α-Al2O3 (R-3c), F on O's site next to Zr on Al's site | hybrid DFT (HSE06) | (1-/2-) CTL above the VBM 7.08 eV | (1-/2-) CTL below the CBM 1.03 eV